First-principles data

tetragonal Ba<sub>3</sub>HfSn<sub>2</sub>O<sub>9</sub> (barium hafnium tin oxide) in P4/mmm by SevenNet-l3i5 (machine-learned potential) → unit cell volume (Z = 1) 221.0 Å³
tetragonal intermetallic CaZn<sub>3</sub>Al in I4mm by optPBE-vdW → cell volume V (10 atoms) 198.9 Å³